With r2SCAN+SOC, we obtain for In₃AsSe₃ in Pmn2₁, orthorhombic (remark: The undoped crystal's own electrons and holes change the coefficient by 10 μV/K or more up to 10¹⁸ per cm³ at 600 K and up to 10¹⁹ at 900 K, and the second set's often at heavier doping and lower temperature too. Those values, of which some even have their sign reversed, hang on the gap, and on giving electrons and holes the same relaxation time. r2SCAN usually makes a gap too narrow. HSE06 gives these bands a gap of 1.01 eV) an undoped electrical conductivity over relaxation time along the c axis at 300 K of 4.2e-05 ×10¹⁸ per Ω m s, an undoped electrical conductivity over relaxation time along the c axis at 600 K of 0.022 ×10¹⁸ per Ω m s and an undoped electrical conductivity over relaxation time along the c axis at 900 K of 0.22 ×10¹⁸ per Ω m s.